First-principles data

Task: estimate the r2SCAN+rVV10 result for zirconium (0001) grown on Bi₂GeTe₄ (0001) (remark: this method failed a lab check: work of separation).
Answer: ideal work of separation (W_sep) 2.08 J/m²

Q: What does r2SCAN+rVV10 give for a bismuth (0001)/aluminum fluoride (101̄0) stack (remark: this method failed a lab check: a work of adhesion's change between two substrates)?
A: The separation work is 0.150 J/m², the work of adhesion W_ad (at most 2γ_metal) is 0.155 J/m² and the θ_c is 120 °.

Q: What does r2SCAN+rVV10 give for tantalum dioxide (100) grown on tungsten carbide (112̄0), lattice match 2?
A: The ideal work of separation (W_sep) is 2.65 J/m², the shortest film–substrate distance is 2.04 Å and the Φ(TaO₂) − Φ(WC) is -0.564 eV.

Task: estimate the r2SCAN+rVV10 result for copper dialuminide (110) grown on LaRh (010).
Answer: ideal work of separation (W_sep) 2.29 J/m², shortest film–substrate distance 2.55 Å and Φ(CuAl₂) − Φ(LaRh) 1.52 eV

Task: estimate the r2SCAN+rVV10 result for copper (111) grown on Ti₂AlC (0001).
Answer: ideal work of separation (W_sep) 4.23 J/m², shortest film–substrate distance 2.44 Å and Φ(Cu) − Φ(Ti₂AlC) 0.0828 eV

Q: What does r2SCAN+rVV10 give for platinum (111) grown on niobium (111), lattice match 3?
A: The ideal work of separation (W_sep) is 5.32 J/m², the shortest film–substrate distance is 2.53 Å and the Φ(Pt) − Φ(Nb) is 1.86 eV.

Task: estimate the r2SCAN+rVV10 result for sodium (100) grown on BaNbO₃ (100).
Answer: ideal work of separation (W_sep) 1.05 J/m², shortest film–substrate distance 2.54 Å and Φ(Na) − Φ(BaNbO₃) 0.138 eV

Q: What does r2SCAN+rVV10 give for copper zinc germanium selenide (101) grown on rhombohedral molybdenum disulfide (0001)?
A: The ideal work of separation (W_sep) is 0.239 J/m², the shortest film–substrate distance is 3.33 Å and the interfacial dipole energy is -0.0914 eV.

Q: What does r2SCAN+rVV10 give for diiridium phosphide (100) grown on barium orthovanadate (011̄2), lattice match 2 (remark: this method failed a lab check: work of separation)?
A: The ideal work of separation (W_sep) is 1.14 J/m².

Task: estimate the r2SCAN+rVV10 result for thallium fluoride (100) grown on RuAl₂ (101).
Answer: ideal work of separation (W_sep) 0.52 J/m², shortest film–substrate distance 2.76 Å and interfacial dipole energy -1.19 eV

Task: estimate the r2SCAN+rVV10 result for Fm-3m DyH2(111) on Fm-3m Rh(111).
Answer: ideal work of separation (W_sep) 3.36 J/m², shortest film–substrate distance 1.70 Å and Φ(DyH₂) − Φ(Rh) -2.26 eV

Q: What does r2SCAN+rVV10 give for cubic hafnium oxide (111) grown on Cu₃AsS₄ (010)?
A: The ideal work of separation (W_sep) is 0.74 J/m², the shortest film–substrate distance is 2.07 Å and the interfacial dipole energy is -0.25 eV.

Q: What does r2SCAN+rVV10 give for P63/m Nb3S4(11-20) on P63/mmc MnTe(10-10) (remark: this method failed a lab check: work of separation)?
A: The ideal work of separation (W_sep) is 0.63 J/m².

Q: What does r2SCAN+rVV10 give for ruthenium aluminide (110) grown on magnesium (101̄1)?
A: The ideal work of separation (W_sep) is 2.76 J/m², the shortest film–substrate distance is 2.58 Å and the Φ(RuAl) − Φ(Mg) is 0.99 eV.

Task: estimate the r2SCAN+rVV10 result for Pm-3m Ti3InN(100) on Fm-3m Cu(100).
Answer: ideal work of separation (W_sep) 3.41 J/m², shortest film–substrate distance 2.11 Å and Φ(Ti₃InN) − Φ(Cu) -0.987 eV

Task: estimate the r2SCAN+rVV10 result for Fm-3m Al(111) on Fddd TiSi2(010).
Answer: ideal work of separation (W_sep) 2.49 J/m², shortest film–substrate distance 2.50 Å and Φ(Al) − Φ(TiSi₂) -0.525 eV

Task: estimate the r2SCAN+rVV10 result for Pbca HfO2(010) on Fd-3m Si(110).
Answer: ideal work of separation (W_sep) 2.08 J/m², shortest film–substrate distance 1.73 Å and interfacial dipole energy -1.07 eV

Q: What does r2SCAN+rVV10 give for SmRh (110) grown on Ba₃Nb₂O₈ (011̄5) (remark: this method failed a lab check: work of separation)?
A: The ideal work of separation (W_sep) is 1.36 J/m².

Task: estimate the r2SCAN+rVV10 result for a copper (001)/Pb-terminated lead titanate (100) stack (remark: this method failed a lab check: a work of adhesion's change between two substrates).
Answer: separation work 0.88 J/m², work of adhesion W_ad (at most 2γ_metal) 0.88 J/m² and θ_c 124 °

Q: What does r2SCAN+rVV10 give for TaNi₃ (100) grown on zinc metavanadate (001) (remark: this method failed a lab check: work of separation)?
A: The ideal work of separation (W_sep) is 1.85 J/m².

Task: estimate the r2SCAN+rVV10 result for sodium bromide (100) grown on lead sulfide (100).
Answer: ideal work of separation (W_sep) 0.499 J/m², shortest film–substrate distance 2.95 Å and interfacial dipole energy -0.220 eV

Task: estimate the r2SCAN+rVV10 result for Cr₅B₃ (112) grown on titanium nitride (100).
Answer: ideal work of separation (W_sep) 3.25 J/m², shortest film–substrate distance 1.85 Å and Φ(Cr₅B₃) − Φ(TiN) 1.18 eV

Q: What does r2SCAN+rVV10 give for P4/nmm LaOBr(001) on I41/amd BaCu2O2(001)?
A: The ideal work of separation (W_sep) is 0.360 J/m², the shortest film–substrate distance is 2.44 Å and the interfacial dipole energy is 0.212 eV.

Task: estimate the r2SCAN+rVV10 result for yttrium dihydride (111) grown on zinc-blende boron nitride (110) (remark: this method failed a lab check: work of separation).
Answer: ideal work of separation (W_sep) 1.56 J/m²